Simulation summary

DFT-PBEsol gives Sn2Cs4Br3ClI4 [C2/m] a unit cell volume of 1229 Å³ and a number of atoms in the cell of 28.
DFT-PBEsol gives BaSe2 [I4/mcm] a volume of the conventional unit cell of 363.8 Å³ and a number of atoms in the cell of 12.
DFT-PBEsol predicts that PbGeTeO6 [P312] has a unit cell volume of 123.5 Å³ and a number of formula units Z of 1.
r2SCAN+rVV10 gives Ag2RbIBr2 [P21/m] a conventional cell volume of 384.0 Å³ and a number of formula units Z of 2.
SevenNet-0 (machine-learned potential) gives ZrAl2CaO6 [P4/mmm] a cell volume of 100.6 Å³ and a number of atoms in the cell of 10.
DFT (r2SCAN) gives NpTlF5 [Immm] a cell volume of 340.2 Å³ and a number of formula units Z of 2.
DFT (r2SCAN) predicts that Hg13Mn2Li2O3 [P-1] has a unit-cell volume (20 atoms) of 406.8 Å³.
DFT-PBEsol gives NbTaLiNaO6 [R3] a cell volume V (hexagonal axes) of 339.4 Å³ and a number of formula units Z of 3.
DFT (r2SCAN) predicts that NbLaRa2O6 [C2/m] has a cell volume V of 335.2 Å³ and a number of atoms in the cell of 20.
DFT-PBEsol gives Zn4CdO5 [I4/mmm] a conventional cell volume of 210.9 Å³ and a number of formula units Z of 2.
DFT (r2SCAN) gives TaZr4B2 [P21/m] a unit cell volume (Z = 4) of 475.2 Å³ and a volume per atom of 16.97 Å³.
hybrid DFT (HSE06) gives TlY2CuSe4 [Cmcm] a conventional cell volume (32 atoms) of 828.8 Å³ and a volume per atom of 25.90 Å³.
r2SCAN+D3(BJ) predicts that Ti2TaS2Se4 [P3m1] has a unit cell volume of 195.6 Å³ and a number of atoms in the cell of 9.
PET-OMat-S (machine-learned potential) gives NiAs-type BaO [P63/mmc] a unit cell volume of 85.75 Å³ and a number of formula units Z of 2.
DFT (r2SCAN) gives SnZnCuRu [F-43m] a unit cell volume (16 atoms) of 237.6 Å³.
PET-OMATPES (a learned potential that was trained on r2SCAN), at its own relaxed structure and not DFT's gives Be2C [Fm-3m] a cell volume (12 atoms) of 80.88 Å³.
DFT (LDA) predicts that FeAlSn [I4mm] has a unit cell volume (Z = 2) of 88.26 Å³ and a volume per atom of 14.71 Å³.
DFT-PBEsol gives SnMgF6 [P-31c] a unit cell volume (Z = 2) of 207.1 Å³.
WC gives ZnCuPt2 [Pmmm] a conventional cell volume of 54.55 Å³, a number of atoms in the cell of 4 and a volume per atom of 13.64 Å³.
r2SCANh predicts that CdAl12Sn5O24 [P1] has a cell volume of 613.6 Å³ and a number of atoms in the cell of 42.
MACE-MPA-0 (machine-learned potential) predicts that SnO2 [P63/mmc] has a unit cell volume (Z = 4) of 360.3 Å³ and a volume per atom of 30.03 Å³.
r2SCAN+D4 gives ZrCdBr6 [P-31c] a unit cell volume (16 atoms) of 520.0 Å³.
DFT (r2SCAN) gives Pt3NiSc4 [Pmmm] a volume of the unit cell (Z = 1) of 137.8 Å³.
hybrid DFT (HSE06) gives BiRbCl3F [Cm] a volume of the unit cell (Z = 2) of 379.9 Å³.
DFT (r2SCAN) gives InMg2Li [F-43m] a unit cell volume of 330.9 Å³ and a number of atoms in the cell of 16.
r2SCAN+SOC gives Pt2B [P63/mmc] a unit cell volume of 76.50 Å³, a number of atoms in the cell of 6 and a volume per atom of 12.75 Å³.
DFT (r2SCAN) gives Au2Ca3Si2 [Imm2] a cell volume (14 atoms) of 336.4 Å³.
PET-MAD-S 1.6 (machine-learned potential) predicts that PbCsBr2I [Pmmm] has a unit cell volume of 447.0 Å³ and a number of atoms in the cell of 10.
SevenNet-l3i5 (machine-learned potential) gives H3GaNF3 [Aem2] a cell volume of 304.2 Å³ and a number of atoms in the cell of 32.
r2SCAN+rVV10 gives Ga3NaTe5 [R32] a volume of the unit cell (hexagonal axes, Z = 12) of 3302 Å³.
r2SCAN+rVV10 gives HfMnCu2S4 [Pc] a unit-cell volume (Z = 2) of 296.2 Å³ and a volume per atom of 18.51 Å³.
r2SCAN+U predicts that Mo3Fe2O12 [Ia-3d] has a unit cell volume of 2082 Å³, a number of formula units Z of 8 and a volume per atom of 15.31 Å³.